{"formula": "InSn3", "sg": "No. 122", "xc": "r²SCAN", "unit-cell volume (Z = 4) [Å³]": 438.1}
{"formula": "CoSbSe", "sg": "No. 198", "xc": "r2SCAN+rVV10", "conventional cell volume [Å³]": 214.0, "number of atoms in the cell": 12, "volume per atom [Å³]": 17.83}
{"formula": "HfSn2", "sg": "P6222", "xc": "r²SCAN", "unit cell volume [Å³]": 200.1, "number of atoms in the cell": 9, "volume per atom [Å³]": 22.23}
{"formula": "BiOI", "sg": "No. 166", "xc": "r2SCAN+D4", "unit-cell volume (hexagonal axes) [Å³]": 462.8, "number of atoms in the cell": 18}
{"formula": "GeSi2N4", "sg": "No. 227", "xc": "PBEsol+D3(BJ)", "unit cell volume (56 atoms) [Å³]": 489.3}
{"formula": "CuMo3S4", "sg": "P-1", "xc": "r²SCAN", "volume of the conventional unit cell [Å³]": 273.6, "number of formula units Z": 2, "volume per atom [Å³]": 17.10}
{"formula": "Y4GeO8", "sg": "No. 12", "xc": "r2SCAN+rVV10", "volume of the conventional unit cell [Å³]": 361.0, "number of formula units Z": 2}
{"formula": "Mg2SnGe2O8", "sg": "No. 12", "xc": "r²SCAN", "unit cell volume [Å³]": 283.9, "number of formula units Z": 2}
{"formula": "KNaH2", "sg": "P4/mmm", "xc": "PET-OMat-S (machine-learned potential)", "volume of the unit cell [Å³]": 76.00, "number of formula units Z": 1}
{"formula": "SnGeSb4Te2S6", "sg": "No. 8", "xc": "rev-vdW-DF2", "unit-cell volume [Å³]": 727.7, "number of formula units Z": 2}
{"formula": "La2Au4CdGe", "sg": "No. 166", "xc": "SevenNet-l3i5 (machine-learned potential)", "remark": "doubtful: it relaxed to a cell whose proportions differ from the given one's by over 8%", "conventional cell volume (hexagonal axes) [Å³]": 565.8, "number of formula units Z": 3}
{"formula": "Zn2MnO3", "sg": "P-3m1", "xc": "PET-OMat-S (machine-learned potential)", "unit-cell volume (Z = 1) [Å³]": 63.83}